DFT results

crystal; space group; theory; result
(NH4)5KTa6Cl20; Cm; r2SCAN; "unit cell volume 1883 Å³; number of formula units Z 2"
Li3AgSi2O6; P21; r2SCAN; "unit cell volume (Z = 2) 263.0 Å³; volume per atom 10.96 Å³"